1. ScCu2GaO4 [C2/m]: SevenNet-l3i5+D3(BJ) (machine-learned potential) unit cell volume 189.7 Å³, number of formula units Z 2
2. BaPtGe2Si [I4mm]: r²SCAN cell volume V 209.4 Å³, number of formula units Z 2, volume per atom 20.94 Å³
3. rhombohedral TlIn3Cl4 [R3, No. 146]: r2SCAN+rVV10 conventional cell volume (hexagonal axes) 686.6 Å³, number of atoms in the cell 24
4. hexagonal Sr3IrN3 [P63/m, No. 176]: r²SCAN conventional cell volume 270.9 Å³, number of atoms in the cell 14
5. Zn4STe3 [R3m]: LDA unit cell volume (hexagonal axes) 612.6 Å³, number of formula units Z 3, volume per atom 25.52 Å³
6. trigonal CaYCu2Ge2 [P-3m1, No. 164]: SG4 conventional cell volume (Z = 1) 114.0 Å³, volume per atom 19.00 Å³
7. Bi2LaGaO6 [R3]: MACE-MPA-0+D3(BJ) (machine-learned potential) volume of the conventional unit cell (hexagonal axes, 30 atoms) 444.7 Å³
8. hexagonal NiCN2 [P63/mmc, No. 194]: mBEEF (remark: not the ground state; doubtful) unit-cell volume 75.58 Å³, number of atoms in the cell 8
9. tetragonal Zr3Sc3Ru2Pt4 [I4/mmm, No. 139]: LDA unit cell volume (24 atoms) 406.2 Å³, volume per atom 16.92 Å³
10. monoclinic MgMn5O6 [P21, No. 4]: r2SCANh volume of the unit cell (24 atoms) 307.4 Å³
11. AlB3N2P2 [Cm]: PBE+D3(BJ) cell volume 189.6 Å³, number of atoms in the cell 16
12. tetragonal CrRu2Zn2 [I4/mmm, No. 139]: MACE-MPA-0 (machine-learned potential) conventional cell volume 135.8 Å³, number of formula units Z 2, volume per atom 13.58 Å³
13. triclinic Y8BiMn7O24 [P-1, No. 2]: r2SCAN+U unit cell volume (Z = 1) 473.2 Å³, volume per atom 11.83 Å³
14. tetragonal Ti2RhPd [P4/mmm, No. 123]: r²SCAN unit cell volume (4 atoms) 60.48 Å³
15. orthorhombic Sc3Rh2Si3 [Cmcm, No. 63]: r²SCAN unit cell volume (32 atoms) 533.4 Å³
16. orthorhombic Y2MnRe3Al4C2 [Fmmm, No. 69]: GGA-PBEsol cell volume (48 atoms) 734.3 Å³